First-principles data

orthorhombic PtCoRh4Al6 [Amm2]; GAM (remark: doubtful: it includes the strain energy of another functional's geometry); energy of mixing from PtCo5Al6 and PtRh5Al6 in the Cmmm structure 10.60 meV/atom